- Hg2NbCl7 in Cc, temperature: 300, bands: hse06, carriers: holes, doping: 19: r²SCAN's bands fitted to HSE06's (with spin-orbit coupling) E_g of the adopted band structure in HSE06 with spin-orbit interaction 2.58 eV
- CaLaReH6 in F-43m, cubic, temperature: 300, bands: hse06, carriers: holes, doping: 19: r²SCAN's bands fitted to HSE06's (with spin-orbit coupling) E_g of the adopted band structure in HSE06 with spin-orbit interaction 2.40 eV
- Ge2SbP3 in Pnma, temperature: 300, bands: hse06, carriers: holes, doping: 19: r²SCAN's bands fitted to HSE06's (with spin-orbit coupling) E_g of the adopted band structure in HSE06 with spin-orbit interaction 1.79 eV
- Na2ZrS3 in C2/m, monoclinic, temperature: 300, bands: hse06, carriers: holes, doping: 19: r²SCAN's bands fitted to HSE06's (with spin-orbit coupling) E_g of the adopted band structure in HSE06 with spin-orbit interaction 2.68 eV
- Zn5TeSe4 in I-4m2, tetragonal, temperature: 300, bands: hse06, carriers: holes, doping: 19: r²SCAN's bands fitted to HSE06's (with spin-orbit coupling) E_g of the adopted band structure in HSE06 with spin-orbit interaction 1.84 eV